Calculated properties

Cs2 S1 Se2 in Pmn2₁ / DFT (r2SCAN) / net moment per formula unit 0.00 μB
Ge1 Mn2 Si1 Sr2 in Pmm2 / DFT-PBEsol (remark: another spin order may be lower) / total spin moment 7.50 μB per formula unit
Br2 Cr1 O2 V1 in Pmm2 / r2SCAN+U+rVV10 / total magnetic moment 5.00 μB per formula unit
Mn2SiO4 in Fddd / r2SCAN+U+rVV10 / net moment 0.00 μB/formula unit